At the DFT-r2SCAN level, Cr<sub>2</sub>VS<sub>4</sub> (chromium vanadium sulfide) in No. 8 (absolute temperature 600 K) shows a median heat-carrier MFP of 25 nm, a median group velocity v<sub>g</sub> of the heat carriers of 3.4 km/s and a τ<sub>median</sub> of heat-conducting phonons of 6.7 ps.

According to r2SCAN+U, AuV2O6 in P-1 has a mean atoms-in-molecules (AIM) basin volume for Au of 18.2 Å3, a mean atoms-in-molecules (AIM) basin volume for V of 7.2 Å3 and a mean atoms-in-molecules (AIM) basin volume for O of 14.8 Å3.

At the r2SCAN+rVV10 level, NH<sub>4</sub>BeF<sub>3</sub> in No. 14 shows a hole effective mass at 3° from the a axis of 6.1 m0, a hole effective mass along [010] of 28 m0 and a hole effective mass at 3° from the normal to the ab plane of 43 m0.

At the DFT-r2SCAN level, intermetallic MnRhAl<sub>2</sub> in No. 139 shows a formation energy per atom of -0.69 eV per atom.

According to DFT-r2SCAN, Y3RuPt2InSn2 in Amm2 has a computed band gap including spin-orbit coupling of 0.00 eV.

According to DFT-r2SCAN, Na3InF6 in R-3 has an E<sub>hull</sub> of 9 meV per atom, a cohesive energy (E<sub>coh</sub>) of 4.03 eV per atom and a mass per unit volume of 3.52 g cm⁻³.

At the DFT-r2SCAN level, the Mössbauer hyperfine parameters of 57Fe in FeAl<sub>3</sub>Si<sub>2</sub> (iron aluminum silicide) in No. 108 shows a Fe isomer shift relative to α-Fe of 0.15 mm/s, an electric quadrupole splitting at the iron nucleus of -0.04 mm/s, a V<sub>zz</sub> at the Fe nucleus of -0.26 ×10²¹ V/m² and a η<sub>Q</sub>(Fe) of 0.00.

At the r2SCAN+rVV10 level, Nb3TeI7 in P3m1 shows an ab-plane hole mass of 5.3 m0 and a m<sub>h</sub>* (∥ c) of 3.5 m0.

According to DFT-r2SCAN, Hf<sub>2</sub>TaC<sub>3</sub> (hafnium tantalum carbide) in No. 62 has a wavelength of the reflectance dip of 660 nm and a reflectance R(λ<sub>dip</sub>) of 26 %.

According to DFT-r2SCAN, PdGaRhO6 in P42nm has a mean atomic volume of 10.3 Å³ per atom.

At the r2SCAN+rVV10 level, C<sub>4</sub>H<sub>8</sub>N<sub>10</sub>O<sub>4</sub> in No. 14 shows a mean atoms-in-molecules (AIM) basin volume for C of 4.5 Å3, a mean atoms-in-molecules (AIM) basin volume for H of 2.2 Å3, a mean atoms-in-molecules (AIM) basin volume for O of 15.6 Å3 and a mean atoms-in-molecules (AIM) basin volume for N of 13.4 Å3.

At the HSEsol level, Tl<sub>2</sub>ZnF<sub>4</sub> (thallium zinc fluoride) in No. 139 ((001) in-plane biaxial strain of -1%) shows a computed lowest direct band-gap energy E<sub>dir</sub> of 4.731 eV and a 50th-percentile optical transition energy of 8.673 eV.

According to DFT-r2SCAN, intermetallic BaCu<sub>2</sub> in No. 191 has a real part ε<sub>1</sub> of the complex permittivity for 633 nm light of -4.5 and a dielectric loss factor ε″ at 633 nm wavelength of 13.

According to DFT-r2SCAN, intermetallic Y<sub>4</sub>ScMg in No. 123 has a lightness (L*) of 76, a redness (a*) of 2, a CIELAB yellow-blue coordinate b* of -3 and a C* (CIELAB color) of 3.

According to r2SCAN+rVV10, Sr<sub>3</sub>In<sub>2</sub>As<sub>4</sub> (strontium indium arsenide) in No. 58 (absolute temperature 600 K) has a phonon frequency at which cumulative κ<sub>lat</sub> reaches 50% of the total of 39 cm-1 and a phonon frequency at which cumulative κ<sub>lat</sub> reaches 90% of the total of 110 cm-1.

According to DFT-r2SCAN, Ba<sub>4</sub>AgAuO (barium silver gold oxide) in No. 63 has a mean atomic volume of 35.0 Å³ per atom.